DFT results

Q: What does r²SCAN+U give for WVO4 (space group Pc)?
A: The density is 6.72 g cm⁻³ and the ΔE vs. competing phases is 77 meV/atom.

Task: estimate the r2SCAN meta-GGA result for AgPt4La2Sb3 (space group P-4m2).
Answer: density 11.4 g cm⁻³

Task: estimate the r²SCAN+rVV10 result for melt-quenched amorphous Si0.4Hf0.31Zr0.29Ox (remark: a learned potential made the glass).
Answer: density 5.249 g cm⁻³, elastic modulus (E) 97.626 GPa, ⟨CN_cation⟩ 5.212, bond length (mean) 1.955 Å and formation energy per atom -3.368 eV atom⁻¹

Q: What does r²SCAN+rVV10 give for amorphous Si66La34 oxynitride with 15% N (remark: a learned potential made the glass)?
A: The density is 4.11 g cm⁻³.

Task: estimate the r2SCAN meta-GGA result for Cd3SrO4 (space group Pm-3m).
Answer: density 7.239 g cm⁻³, mean nearest-neighbor separation 2.411 Å, cell parameter a 4.822 Å and average distance from the Sr site to its 6 nearest neighbors 2.411 Å

Task: estimate the r2SCAN meta-GGA result for TaHfO4 (space group P4/nmm).
Answer: density 11.21 g cm⁻³, mean nearest-neighbor separation 2.163 Å, cell parameter a 3.552 Å, c 9.945 Å and average distance from the Ta site to its 8 nearest neighbors 2.158 Å

Q: What does r²SCAN+rVV10 give for melt-quenched amorphous In0.41Sn0.23Zn0.22W0.14O1.72 (remark: a learned potential made the glass)?
A: The density is 6.69 g cm⁻³.

Q: What does r2SCAN meta-GGA give for Ag2ZnPt (space group P4mm)?
A: The density is 12.54 g cm⁻³, the mean nearest-neighbor separation is 2.704 Å, the cell parameter a is 2.896 Å, the c is 7.522 Å and the average distance from the Zn site to its 12 nearest neighbors is 2.750 Å.